Calculated properties

- Ga₂Pb in P3̄m1: DFT (PBEsol) cell volume V 68.44 Å³, number of atoms in the cell 3
- potassium silver carbonate in Ibca: r2SCAN+rVV10 cell volume V (Z = 8) 666.7 Å³
- SO2 in Aea2: rVV10 cell volume V 201.1 Å³, number of atoms in the cell 12
- Co₈InGeAl₆ in Fmmm: MACE-MPA-0 (machine-learned potential) cell volume V (64 atoms) 772.6 Å³, volume per atom 12.07 Å³
- YRu₂GeP in I4mm: PET-OMAD-S (machine-learned potential) cell volume V (10 atoms) 162.2 Å³
- NaIrS₂ in R3̄m: HISS+SOC cell volume V (hexagonal axes, 12 atoms) 212.4 Å³, volume per atom 17.70 Å³
- Li2MgSiSe4 in I-4: r2SCAN50 cell volume V 372.5 Å³, number of formula units Z 2, volume per atom 23.28 Å³
- Tl₂HgSnTe₄ in I4̄2m: DFT (PBEsol) cell volume V 497.8 Å³, number of formula units Z 2